DFT results

crystal, space group, method, remark, result
C8H8N6NiS2, P21/c, r2SCAN+rVV10 shifted to the HSE06 gap, -, onset of direct absorption at 1 per μm 4.22 eV; theoretical onset above band gap 0.25 eV; onset of direct absorption at 10 per μm 4.34 eV; direct absorption at 589 nm 0.00 per μm; efficiency of an ideal solar cell 0.5 μm thick by direct absorption 0.0 %
Ba2LaTaO6, C2/m, TM, -, volume 16.1 Å³/atom
LiAgAl2Te4, I-4, HSE06+D3, -, theoretical least direct gap 2.85 eV; density 4.94 g/cm³; energy above competing phases -1 meV/atom
Li2ZrWO6(01-12) slab, R3, DFT (PBEsol), may be polar, surface energy 1.28 J/m2
MoFeP2, P63/mmc, r2SCAN+SOC, -, magnetic anisotropy constant -1.39 MJ/m³; magnetic anisotropy energy -0.47 meV per magnetic atom
P-6m2 MoC(10-10) on P63/mmc CaIn2P2(0001), -, r2SCAN+rVV10 with HSE06 band edges, this method failed a lab check: a barrier's change between two metals on one substrate, electron barrier 1.15 eV; hole barrier -0.00572 eV
CoAl2S4, I-42m, r2SCAN+rVV10, -, net magnetic moment 0.00 μB/atom
Sc4Ni2Pd, R-3m, r2SCAN meta-GGA, -, quadrupole coupling size (Pd) 6.20 MHz; highest NQR line (Pd) 1.86 MHz